First-principles data

* Al6N3P2As (No. 6): DFT-r2SCAN unit-cell volume 179.0 Å³, number of formula units Z 1
* Cu2ZnCl4 (No. 111): DFT-r2SCAN volume of the unit cell (Z = 1) 150.2 Å³
* Gd2TaNbO8 (No. 3): DFT-PBEsol volume of the conventional unit cell 149.0 Å³, number of formula units Z 1
* Pb3SnTi2O9 (No. 8): DFT-r2SCAN conventional cell volume (Z = 2) 391.5 Å³, volume per atom 13.05 Å³
* ψ-Au3In2: PET-MAD-S 1.6 (machine-learned potential) volume of the unit cell 106.6 Å³, number of atoms in the cell 5
* Cd5MgS3Te3 (No. 8): MACE-MPA-0 (machine-learned potential) volume of the conventional unit cell 737.3 Å³, number of formula units Z 2, volume per atom 30.72 Å³
* Mg4AlNbO8 (No. 216): DFT-r2SCAN volume of the unit cell 581.8 Å³, number of atoms in the cell 56
* Cs2CoTe3O12 (No. 166): r²SCAN+U volume of the conventional unit cell (hexagonal axes) 761.9 Å³, number of atoms in the cell 54
* Sc4LiPb (No. 187): DFT-PBEsol cell volume V (Z = 1) 135.1 Å³
* SbAsSSe2 (Cm): rev-vdW-DF2 cell volume 731.7 Å³, number of atoms in the cell 30
* Hf3Ir3GaGe2 (P-62m): DFT-r2SCAN volume of the unit cell 147.2 Å³, number of formula units Z 1
* HfSiC2 (P63mc): PET-MAD-S 1.6 (machine-learned potential) unit cell volume 104.9 Å³, number of atoms in the cell 8
* Ce2STeH2 (No. 164): MS1 unit cell volume 114.6 Å³, number of atoms in the cell 6
* MnNb2O6 (No. 136): DFT-PBEsol volume of the unit cell 206.4 Å³, number of formula units Z 2
* Co2NiGa8 (Cmmm): DFT-r2SCAN cell volume 343.4 Å³, number of atoms in the cell 22
* ScPb2TaO6 (No. 124): SevenNet-l3i5 (machine-learned potential) unit cell volume 274.7 Å³, number of atoms in the cell 20, volume per atom 13.74 Å³
* TmIn3 (No. 221): r²SCAN+rVV10 unit cell volume (Z = 1) 93.96 Å³
* Ta2W3MoC6 (No. 8): DFT-r2SCAN unit-cell volume 257.9 Å³, number of formula units Z 2, volume per atom 10.75 Å³
* NaCr2O4 (No. 63): DFT-r2SCAN conventional cell volume 269.9 Å³, number of atoms in the cell 28
* CsAgF4 (I4/mcm): DFT-r2SCAN conventional cell volume 497.8 Å³, number of atoms in the cell 24, volume per atom 20.74 Å³
* FeBi2O6 (Pnnm): DFT-PBEsol unit-cell volume (Z = 2) 254.9 Å³
* WMoS2Te2 (Pm): r²SCAN+D3(BJ) volume of the unit cell (6 atoms) 127.9 Å³
* BaSi4 (No. 139): MACE-MPA-0 (machine-learned potential) unit cell volume (10 atoms) 215.5 Å³
* PbSnO3 (P4mm): DFT-PBEsol volume of the unit cell (Z = 1) 68.26 Å³, volume per atom 13.65 Å³